First-principles data

monoclinic AgCo2Se4 in C2/m by r2SCAN+rVV10 -> net moment m per formula unit 0.00 μ_B
tetragonal UAg2Si2 in I4/mmm by HSEsol (remark: another spin order may be lower) -> magnetic moment 2.93 μB per formula unit
rhombohedral LaPd5Sb in R-3 by r2SCAN+rVV10 -> magnetic moment 0.00 μB per formula unit
triclinic Mn7VSi16O40 in P1 by r2SCAN+U (remark: the magnetic order is undecided) -> total magnetic moment per formula unit 2.00 μB
orthorhombic BaHgGeSe4 in Ama2 by PBE -> total spin moment 0.00 μB/formula unit
monoclinic Rb4BiAsI10O30 in C2 by r2SCANh -> net magnetic moment 0.00 μB per formula unit
orthorhombic Ba2BiInSe5 in Cmc2_1 by HSE06+D3 -> total magnetic moment 0.00 μB/formula unit
orthorhombic RbAgHfTe3 in Cmcm by PBE -> magnetic moment per formula unit 0.00 μB
orthorhombic CsAuO2 in Cmcm by r2SCAN+rVV10 -> total magnetic moment 0.00 μB per formula unit
rhombohedral Cd2Ga2O5 in R3m by r²SCAN -> net moment per formula unit 0.00 μB
rhombohedral CdRhF6 in R-3 by PBEsol -> magnetic moment 1.00 μB per formula unit
Ba4PbBi2SnO12 in R-3 by r²SCAN -> total spin moment per formula unit 0.00 μB
monoclinic Cu2CoSiS4 in Pc by r²SCAN (remark: not the ground state) -> net moment m per formula unit 3.00 μ_B
rhombohedral Sc2Al2Si2C5 in R-3m by r²SCAN -> total spin moment 0.00 μB per formula unit
orthorhombic Ir3AuSn4 in Pmn2_1 by r²SCAN -> net magnetic moment 0.00 μB per formula unit
tetragonal TmMn4Al8 in I4/mmm by r²SCAN (remark: 4f moments left out) -> total magnetic moment 0.00 μB/formula unit
LaBe in P63/mmc by r²SCAN -> magnetic moment 0.00 μB/formula unit
monoclinic CaBi(PO4)Cl2 in C2 by r2SCAN+rVV10 -> total magnetization 0.00 μB per formula unit
Ti2NiAl3 in Cmcm by r²SCAN (remark: the magnetic order is undecided) -> total spin moment per formula unit 0.00 μB
triclinic MgV2O4 in P1 by r2SCAN+U -> magnetic moment 0.00 μB/formula unit
tetragonal Mn3Fe3Sn2 in P4mm by LDA (VWN) (remark: another spin order may be lower) -> total spin moment 12.80 μB per formula unit
BiGeTe3 in R3m by r2SCAN+rVV10 -> net magnetic moment 0.00 μB per formula unit
Cr3Si-type V3Ge by LDA -> magnetic moment 0.00 μB/formula unit
cubic TaSi in P2_13 by r²SCAN -> magnetic moment per formula unit 0.00 μB